We ran r²SCAN+U, at the ground state's structure on tetragonal Li₂SrAl₂O₂N₂ (P4₂/m, #84) and found that its estimated depth of Ce³⁺'s 5d level below the conduction band is 1.53 eV.

When trigonal CsRb₂Sb₂Br₉ (P-3m1, #164) is calculated with r²SCAN+rVV10, the nearest neighbours (Sb–Br) is 2.66 Å, the nearest neighbours (Rb–Br) is 3.83 Å and the nearest neighbours (Cs–Br) is 3.89 Å.

When trigonal TiCoNi (P-3m1, #164) is calculated with r²SCAN + SOC, the orbital moments (spins along c, Ti) is -0.005 μB, the orbital moments (spins along c, Co) is 0.029 μB, the orbital moments (spins along a, Ti) is -0.007 μB and the orbital moments (spins along a, Co) is 0.042 μB.

We ran DFT-r2SCAN on monoclinic Ca₃Th₂ZrP₆ (C2/m, #12) and found that its energy above hull is 25 meV/atom, its cohesive energy is 5.24 eV/atom, its density is 4.91 g/cm³ and its formation energy with spin-orbit coupling is -1.559 eV/atom.

We ran r²SCAN with HSE06 band edges on Si substituting for N in trigonal Sr₃P₆O₆N₈ (P-3, #147) (at (x, y, z) = (0.03, 0.33, 0.39), Wyckoff 6g) and found that its zero phonon line (hole capture at charge -1) is 3.12 eV, its relaxation energy (hole capture at charge -1) is 0.83 eV, its mean phonon energy (hole capture at charge -1) is 83 meV, its lower bound on the Huang Rhys factor (hole capture at charge -1) is 9.9, its classical barrier to nonradiative capture (hole capture at charge -1) is 1.59 eV and its emission peak if radiative (hole capture at charge -1) is 2.29 eV.

When the orthorhombic UTeS(100) surface (Pnma, #62) (terminated by Te over S) is calculated with DFT-r2SCAN, the surface energy is 0.66 J/m².

We ran DFT-HSE06 on monoclinic Ta₂IrAl₅ (C2/m, #12) (under uniaxial strain of +1.2% in the [010] direction) and found that its density of states within about 0.2 eV of the Fermi level is 0.408 states/eV per atom, its energy relative to the unstrained cell is 1.726 meV/atom and its uniaxial stress, positive in tension is 2.821 GPa.

When orthorhombic CaLa₃Sn₂ (Ibam, #72) is calculated with DFT-r2SCAN, the elastic constant (C11) is 86.5 GPa, the elastic constant (C12) is 24.5 GPa, the elastic constant (C13) is 11.4 GPa, the elastic constant (C22) is 103 GPa, the elastic constant (C23) is 27.7 GPa and the elastic constant (C33) is 90.3 GPa.